Simulation summary

formula, space group, theory, result
ThPt2Be2, "I4/mmm, No. 139", DFT-PBEsol, logarithmic average phonon frequency ω_log 16.1 meV; London magnetic penetration depth of the defect-free crystal 48 nm; ξ_0 (clean limit) 1075 nm; λ⟨ω²⟩ 371 meV²
V3Re4Si, Im-3m, DFT-PBEsol, logarithmic average phonon frequency ω_log 21.9 meV; λ⟨ω²⟩ 191 meV²
BaRh2C, "P4/mmm, No. 123", DFT-PBEsol, logarithmic average phonon frequency ω_log 16.1 meV; London magnetic penetration depth of the defect-free crystal 68 nm; ξ_0 (clean limit) 936 nm; λ⟨ω²⟩ 435 meV²
LuRu2Ge2, "I4/mmm, No. 139", DFT-PBEsol, logarithmic average phonon frequency ω_log 13.1 meV; λ⟨ω²⟩ 107 meV²
Ca2Rh3Sb, "R-3m, No. 166", DFT-PBEsol, logarithmic average phonon frequency ω_log 13.2 meV; London magnetic penetration depth of the defect-free crystal 69 nm; ξ_0 (clean limit) 2572 nm; λ⟨ω²⟩ 79 meV²
CaZrAl4, "R-3m, No. 166", DFT-PBEsol, logarithmic average phonon frequency ω_log 22.6 meV; λ⟨ω²⟩ 206 meV²
NaSrBe2Ge2, "P6_3/mmc, No. 194", DFT-PBEsol, logarithmic average phonon frequency ω_log 20.2 meV; London magnetic penetration depth of the defect-free crystal 63 nm; ξ_0 (clean limit) 431 nm; relative width of the superconducting gap distribution on the Fermi surface 108 %; λ⟨ω²⟩ 485 meV²
La2YbTh, "P4/mmm, No. 123", DFT-PBEsol, logarithmic average phonon frequency ω_log 7.3 meV; London magnetic penetration depth of the defect-free crystal 63 nm; ξ_0 (clean limit) 76 nm; relative width of the superconducting gap distribution on the Fermi surface 36 %; λ⟨ω²⟩ 54 meV²; thermodynamic critical field μ₀H_c(T = 0 K) 50 mT